SrNiSn₃ in I4mm, No. 107
functional: r2SCAN
axial strain εa (%) at a volume strain of 1%: 0.34
percent change in lattice parameter c per 1% change in volume: 0.33

Ruddlesden-Popper distrontium titanate
functional: MS2
a-axis lattice constant: 3.885 Å
unit cell dimension c: 12.583 Å
experiment: a = 3.884, c = 12.6 Å (K2MgF4 type)

RuSbO4 in I41md
functional: r2SCAN
maximal altermagnetic spin-splitting energy: 0.46 eV
average altermagnetic spin splitting: 0.091 eV
energy by which the lowest altermagnetic ordering is favored over its best non-AM competitor: 1.9 meV per magnetic atom

SrNi₂Sn₂ in Fddd, No. 70
functional: r2SCAN
small-sphere absorption in water over the 400–700 nm range: 25 μm²/μm³
small-sphere absorption in water over the 700–1350 nm range: 7.0 μm²/μm³

Zr₆In₃C₂As in Cm, No. 8
functional: HSE06
theoretical band gap: 0.00 eV

C₈H₄IO₃Re in P2₁2₁2₁, No. 19
functional: r²SCAN+rVV10
theoretical minimum direct band gap: 3.93 eV
theoretical SOC-corrected band gap: 3.84 eV

Lu₃CuAg₂O₆ in C2/m, No. 12
functional: r2SCAN
theoretical band gap: 2.38 eV

Rb₂CaInBr₅ in Cmc2₁, No. 36
functional: r²SCAN+rVV10
energy above hull (E_hull): 68 meV per atom
E_coh: 3.32 eV atom⁻¹
mass density: 3.65 g/cc

Na₃Co₂MnO₆ in C2/m, No. 12
functional: r²SCAN+U
electron effective mass: 4.10 m_0

Na₃PaSn₂Te₆ in C2/m, No. 12
functional: r²SCAN+rVV10
average volume per atom: 31.9 A^3/atom

Cu₂ZnSnTe₃Se in Cm, No. 8
functional: HSE06 with spin–orbit coupling
electron effective mass: 0.23 m_0

SrLaPt₂P₂ in P6₃/mmc, No. 194
functional: r2SCAN
small-sphere absorption in water over the 400–700 nm range: 19 μm²/μm³
small-sphere absorption in water over the 700–1350 nm range: 5.5 μm²/μm³